Calculated properties

We ran r2SCAN on LuSc4N5 (space group R-3m, rhombohedral) and found that its shear elastic modulus is 164 GPa and its Young's modulus is 389 GPa.
When SiB3N3H4 (space group C2, monoclinic) is calculated with r2SCAN+rVV10, the shear elastic modulus is 43 GPa and the Young's modulus is 107 GPa.
When La2ZnO2Cl4 (space group P-4m2, tetragonal) is calculated with r2SCAN+rVV10, the shear elastic modulus is 25 GPa and the Young's modulus is 64 GPa.
When Bi25O24Cl27 (space group Cm) is calculated with r2SCAN+rVV10, the shear elastic modulus is 15 GPa and the Young's modulus is 37 GPa.
We ran r2SCAN on KFeMo2O8 (space group P-3m1) and found that its shear elastic modulus is 23.8 GPa and its Young's modulus is 60 GPa.
We ran r2SCAN on TaBeB (space group Pnma, orthorhombic) and found that its shear elastic modulus is 189.7 GPa and its Young's modulus is 450 GPa.
When KCuS (space group Pnma, orthorhombic) is calculated with r2SCAN+rVV10, the shear elastic modulus is 4 GPa and the Young's modulus is 13 GPa.
We ran r2SCAN on ScW3Re2B4 (space group Pmmm) and found that its shear elastic modulus is 198 GPa and its Young's modulus is 493 GPa.
When YZnSn (space group P63/mmc, hexagonal) is calculated with r2SCAN, the shear elastic modulus is 49 GPa and the Young's modulus is 119 GPa.
We ran r2SCAN on HfSiS (space group Pnma) and found that its shear elastic modulus is 81 GPa and its Young's modulus is 200 GPa.
When ScWC2 (space group I41/amd, tetragonal) is calculated with r2SCAN, the shear elastic modulus is 203 GPa and the Young's modulus is 490 GPa.
Measurements on FeS2 (pyrite, Pa-3) find a shear modulus of 132.5 GPa (isotropic polycrystalline average) and a Young's modulus of 299.9 GPa. When marcasite iron disulfide (NSP calculation) is calculated with PBE, the shear elastic modulus is 126 GPa and the Young's modulus is 296 GPa.
We ran PBE on EuCr2B6 (space group Immm, orthorhombic) and found that its shear elastic modulus is 175 GPa and its Young's modulus is 415 GPa.
We ran r2SCAN+rVV10 on ReOCl4 (space group I4, tetragonal) and found that its shear elastic modulus is 8 GPa and its Young's modulus is 20 GPa.
When Ni2O3 (space group Pbcn) is calculated with PBE, the shear elastic modulus is 70 GPa and the Young's modulus is 189 GPa.
We ran r2SCAN+rVV10 on LiAgBr2 (space group I-42d) and found that its shear elastic modulus is 3.6 GPa and its Young's modulus is 10.3 GPa.
When PrRe2Si2 (space group Imma) is calculated with PBE, the shear elastic modulus is 92.4 GPa and the Young's modulus is 228 GPa.
We ran r2SCAN on Eu2LuBe2Si4 (space group Amm2, orthorhombic) and found that its shear elastic modulus is 71 GPa and its Young's modulus is 164 GPa.
When LaTiTaO6 (space group P312, trigonal) is calculated with r2SCAN, the shear elastic modulus is 58 GPa and the Young's modulus is 153 GPa.
We ran r2SCAN on Ni2ZnGa2Bi (space group R-3m) (no spin) and found that its shear elastic modulus is 22 GPa and its Young's modulus is 57 GPa.
We ran r2SCAN on LuPtC2 (space group Amm2, orthorhombic) and found that its shear elastic modulus is 75 GPa and its Young's modulus is 196 GPa.
When ReMnB (space group Pnma, orthorhombic) (NSP calculation) is calculated with PBE, the shear elastic modulus is 169 GPa and the Young's modulus is 435 GPa.
When zirconium thallium carbide MAX phase is calculated with r2SCAN, the shear elastic modulus is 82 GPa and the Young's modulus is 203 GPa.
When Hf2Au2Sn (space group P42/mnm, tetragonal) is calculated with r2SCAN, the shear elastic modulus is 39 GPa and the Young's modulus is 106 GPa.